DFT results

[DFT (PBE)] PrCoSb (praseodymium cobalt antimonide) (space group Amm2, no. 38): volume of the conventional unit cell (18 atoms) = 407.2 Å³, volume per atom = 22.62 Å³
[DFT (PBEsol)] CuAu-ordered GaInSb₂: unit-cell volume (4 atoms) = 126.2 Å³
[DFT (PBEsol)] CaSnZr₂O₆ (calcium tin zirconium oxide) (space group P4/mmm, no. 123): conventional cell volume (Z = 1) = 139.1 Å³
[MS1] RbCa4P2As (space group P4/mmm): unit cell volume (8 atoms) = 283.4 Å³
[DFT (PBEsol)] Sn₄SiGe₅ (space group Imm2, no. 44): unit cell volume = 540.5 Å³, number of atoms in the cell = 20, volume per atom = 27.02 Å³
[PET-MAD-S 1.6 (machine-learned potential)] Zn₂SSe (space group P4̄m2, no. 115): volume of the unit cell = 84.51 Å³, number of atoms in the cell = 4, volume per atom = 21.13 Å³
[EAM (force field)] Pd-Pt compound Pd₄Pt (space group Fmmm, no. 69): cell volume V = 293.9 Å³, number of atoms in the cell = 20
[DFT (PBEsol)] Co₅CuP (cobalt copper phosphide) (space group P4/mmm, no. 123): conventional cell volume = 76.47 Å³, number of formula units Z = 1, volume per atom = 10.92 Å³
[MACE-MPA-0 (machine-learned potential)] Mn-Co-Pt compound MnCoPt₆ (space group Pmm2, no. 25): cell volume (Z = 1) = 120.1 Å³
[DFT-LDA] ZrSiSe (space group P4/nmm, no. 129): volume of the unit cell (6 atoms) = 106.0 Å³
[r2SCAN meta-GGA] Sc2BiSe (space group R3m): unit cell volume (hexagonal axes) = 285.7 Å³, number of formula units Z = 3, volume per atom = 23.81 Å³
[r2SCAN meta-GGA] Fe₃ScO₆ (iron scandium oxide) (space group Ia3̄, no. 206): cell volume V (80 atoms) = 856.8 Å³, volume per atom = 10.71 Å³
[DFT (PBEsol)] MgCu2-type Zn₂Zr: unit-cell volume (Z = 8) = 386.9 Å³, volume per atom = 16.12 Å³
[r2SCAN+U+rVV10] KTiSnCl₆ (potassium titanium tin chloride) (space group C2/c, no. 15): cell volume V = 1047 Å³, number of atoms in the cell = 36, volume per atom = 29.08 Å³
[PET-OMat-S (machine-learned potential)] Mn2Pt3 (space group I4/mmm) (remark: not the ground state): unit-cell volume (Z = 2) = 150.5 Å³
[PET-MAD-S 1.6+D3(BJ) (machine-learned potential)] spinel Ge₃N₄: volume of the unit cell (56 atoms) = 547.4 Å³, volume per atom = 9.775 Å³
[DFT (PBEsol)] Be2SbN3 (space group Cmc21): unit-cell volume = 231.5 Å³, number of formula units Z = 4, volume per atom = 9.646 Å³
[r2SCAN+rVV10] Mo₃Li₂Se₃S (space group P1, no. 1): volume of the conventional unit cell = 324.2 Å³, number of atoms in the cell = 18
[MACE-MPA-0 (machine-learned potential)] SrSc₂NbO₆ (strontium scandium niobium oxide) (space group R32, no. 155): cell volume (hexagonal axes, Z = 3) = 392.3 Å³, volume per atom = 13.08 Å³
[PET-MAD-S 1.6+D3(BJ) (machine-learned potential)] AlClBr₂ (space group P1, no. 1): volume of the unit cell = 203.7 Å³, number of formula units Z = 2
[r2SCAN+rVV10] Th₂AsTeCl₃ (space group Cmcm, no. 63): cell volume = 720.2 Å³, number of atoms in the cell = 28
[r2SCAN+rVV10] Ca₂Mn₃ReO₁₆ (calcium manganese rhenium oxide) (space group Cm, no. 8): unit cell volume (Z = 2) = 634.6 Å³
[r2SCAN+rVV10] NaLuTe₂ (sodium lutetium telluride) (space group R3̄m, no. 166): volume of the conventional unit cell (hexagonal axes, 12 atoms) = 360.5 Å³
[MACE-MPA-0 (machine-learned potential)] NbNa₂SbO₆ (space group R3, no. 146): cell volume (hexagonal axes, 30 atoms) = 406.4 Å³, volume per atom = 13.55 Å³